Calculated properties

trigonal Li2BaMnV2O8 (space group P-3) | r²SCAN+U | mean free path at which the normalized cumulative κph reaches 0.5 at 300 K in r²SCAN+U BTE calculations: 22.5 nm | relative weight of four-phonon processes in the scattering of heat-conducting phonons at 300 K (r2SCAN+U Boltzmann transport): 9.0 %
triclinic CrTi2O5 (space group P-1) | r²SCAN+U | mean free path at which the normalized cumulative κph reaches 0.5 at 300 K in r²SCAN+U BTE calculations: 60.2 nm | relative weight of four-phonon processes in the scattering of heat-conducting phonons at 300 K (r2SCAN+U Boltzmann transport): 3.1 % | proportion of r2SCAN+U κ_lat remaining with grain-boundary scattering in 50 nm grains at 300 K: 48.7 %
Mg3NiO4 (space group Pm-3m) | r²SCAN+U | mean free path at which the normalized cumulative κph reaches 0.5 at 300 K in r²SCAN+U BTE calculations: 197.4 nm | relative weight of four-phonon processes in the scattering of heat-conducting phonons at 300 K (r2SCAN+U Boltzmann transport): 5.8 %